First-principles data

Q: What does r2SCAN+rVV10 with HSE06 band edges give for Zn(0001) on SiO2(100) (rutile structure)?
A: The electron injection barrier is 1.91 eV.

Q: What does DFT (r2SCAN) give for MnZn13 (No. 12)?
A: The C44 is 36.7 GPa, the C55 is 40.6 GPa, the C66 is 50.6 GPa and the C15 is -9.5 GPa.

Task: estimate the DFT (r2SCAN) result for Cs6OTe2 (No. 225) (remark: without LO-TO splitting).
Answer: highest optical phonon frequency at Γ 243 1/cm

Task: estimate the DFT (r2SCAN) result for ordered ZnS0.25Se0.75 (No. 26).
Answer: E_form -0.9 eV atom⁻¹

Q: What does RS-DDH give for NaGaSTe (No. 9) (using the AgGaSTe cell parameters)?
A: The computed band-gap energy is 2.8 eV.

Q: What does DFT (r2SCAN) give for K2Au2Zn (No. 139)?
A: The intermediate-to-maximum principal plasma frequency ratio is 0.40, the planar-surface αs is 43 %, the visible light transmittance of a film 10 nm thick is 91 %, the plasmonic quality factor −ε1/ε2 at 633 nm is 5.23, the reflectivity R(λ = 633 nm) is 33 % and the reflectivity difference ΔR between polarisations at λ = 633 nm is 94 points.

Q: What does r2SCAN+rVV10 give for La3YSb2 (No. 71)?
A: The perceptual lightness L* is 68, the a* is 0.00, the b* (CIELAB color) is 0.00 and the chroma in the CIE L*a*b* colour space is 0.00.

Task: estimate the DFT (r2SCAN) result for La12Ni6Sn (No. 204).
Answer: absorption cross section per unit volume of a small sphere in water from 400 to 700 nm 18 μm²/μm³ and absorption cross section per unit volume of a small sphere in water from 700 to 1350 nm 5.0 μm²/μm³

Task: estimate the HSE06 with spin–orbit coupling result for holes in BaBiVO5 (P-1).
Answer: Seebeck coefficient at 600 K and a carrier concentration of 1e+18 cm⁻³ 702 uV/K, Seebeck coefficient at 600 K and a carrier concentration of 1e+19 cm⁻³ 504 uV/K, Seebeck coefficient at 600 K and a carrier concentration of 1e+20 cm⁻³ 308 uV/K and Seebeck coefficient at 600 K and a carrier concentration of 1e+21 cm⁻³ 126 uV/K

Task: estimate the DFT (r2SCAN) result for BiIn2TeO8 (No. 65).
Answer: T_vis of a 10 nm film 80 %, hyperbolic bandwidth 1.36 eV and mean imaginary dielectric constant ε₂ due to interband transitions at wavelengths of 800 to 2500 nm 0.01

Q: What does DFT (LDA) give for LiICl2 (No. 194) (remark: doubtful)?
A: The ⟨ε∞⟩ is 4.047 and the directionally averaged long-wavelength refractive index is 2.012.

Q: What does DFT (r2SCAN) give for AgCoS2 (R-3m)?
A: The incompressibility is 100 GPa.

Q: What does r2SCAN with HSE06 band edges give for Si on Sb's site in Ba2BiSbO6 (C2/m) (in the growth that favours it most)?
A: The defect formation energy at mid-gap is 2.43 eV.

Task: estimate the DFT (r2SCAN) result for a Mn2NiPtSb2(0001) slab (No. 160).
Answer: specific surface energy 1.2 J/m^2

Q: What does HSE06 with spin–orbit coupling give for BeGeSb2 (I-42d)?
A: The Seebeck coefficient along a at zero doping and T = 300 K is -7 uV/K, the Seebeck coefficient along a at zero doping and T = 600 K is -1 uV/K, the Seebeck coefficient along a at zero doping and T = 900 K is 1 uV/K, the undoped c-axis Seebeck coefficient at 300 K is 248 uV/K, the undoped c-axis Seebeck coefficient at 600 K is 173 uV/K and the undoped c-axis Seebeck coefficient at 900 K is 137 uV/K.

Task: estimate the DFT (r2SCAN) result for La4CoAu2 (C2/m).
Answer: cobalt electric field gradient (Vzz) 3.99 ×10²¹ V/m², Co-site field-gradient asymmetry parameter 0.94, Co quadrupolar coupling magnitude 40.5 MHz and max. NQR freq. (Co) 7.86 MHz

Q: What does DFT-PBEsol give for ordered Ga0.4Al0.6N (No. 160) (remark: without LO-TO splitting)?
A: The highest optical phonon frequency at Γ is 824 1/cm.

Task: estimate the DFT (r2SCAN) result for MoCu (No. 51).
Answer: DOS within ~0.2 eV of EF 0.685 states/eV per atom and average Fermi velocity 3.959 10⁵ m/s

Task: estimate the hybrid DFT (HSE06) result for SrTi2Nb2O6 (No. 123).
Answer: computed band-gap energy 0.0 eV

Task: estimate the r2SCAN+rVV10 result for C11H4O3S2 (P21).
Answer: hole effective mass along the b axis 1.3 mₑ and effective mass of holes in the a direction 1.9 mₑ

When Ga0.5In0.5P (alloy, F-43m) at ambient pressure is measured, the band gap is 1.9 eV (298 K, direct, random alloy (disordered Ga/In)).
Q: What does GW (G₀W₀@PBE) give for InGaP2 (P3m1) (at 0.5 GPa)?
A: The computed band-gap energy is 1.3 eV.

Task: estimate the DFT (r2SCAN) result for La2Rh4AlGe3 (No. 115).
Answer: lanthanum electric field gradient (Vzz) 3.79 ×10²¹ V/m², La-site field-gradient asymmetry parameter 0.00, La quadrupolar coupling magnitude 18.9 MHz, max. NQR freq. (La) 4.04 MHz, aluminum electric field gradient (Vzz) -0.98 ×10²¹ V/m² and Al-site field-gradient asymmetry parameter 0.00

Q: What does hybrid DFT (HSE06) give for Sn2BiNbO6 (R3) (+4.5% uniaxial strain along [11-20], other dimensions held)?
A: The computed band-gap energy is 2.8 eV.

Q: What does PBEsol+D3(BJ) give for Li2SrTiO4 (No. 121)?
A: The elastic stiffness c13 is 52.63 GPa, the elastic stiffness c33 is 130.0 GPa, the elastic stiffness c44 is 33.31 GPa, the ν_VRH is 0.299, the polycrystalline longitudinal sound velocity is 6.243 km/s and the transverse elastic wave velocity in the polycrystal is 3.343 km/s.

Q: What does r2SCAN+rVV10 give for C10H9CuN3O6PV (No. 2)?
A: The H 1s orbital occupancy per atom is 0.6 and the occupied H 1s band centre relative to the VBM is -6.28 eV.

Task: estimate the PET-OMat-S (machine-learned potential) result for Li4CuBr5 (No. 160).
Answer: E_form -1.4 eV atom⁻¹

Task: estimate the DFT (r2SCAN) result for La2Cu4Al3Sn (No. 115).
Answer: average net Bader charge per La atom 1.49 e, average net Bader charge per Cu atom -1.30 e, average net Bader charge per Al atom 0.87 e and average net Bader charge per Sn atom -0.41 e

Task: estimate the DFT-PBEsol result for a TaNiB2(131) slab (No. 63) (spin-unpolarized).
Answer: specific surface energy 2.8 J/m^2

Task: estimate the LDA (VWN)+SOC result for MgTi2W (No. 123).
Answer: DOS within ~0.2 eV of EF 1.069 states/eV per atom and average Fermi velocity 2.466 10⁵ m/s

Task: estimate the DFT (LDA) result for HfCdZn4 (No. 123).
Answer: computed band-gap energy 0.0 eV

Task: estimate the DFT (r2SCAN) result for BaIr2In9 (No. 191).
Answer: resistivity × MFP, worst axis 49.3 ×10⁻¹⁶ Ω m²

Task: estimate the r2SCAN+rVV10 result for ZnBeTe2 (No. 8).
Answer: shear modulus 32.6 GPa, tensile modulus 81.9 GPa, Poisson's ratio ν 0.26, crystal density 5.45 g/cc, bulk modulus B 56.4 GPa and universal anisotropy index A^U 0.49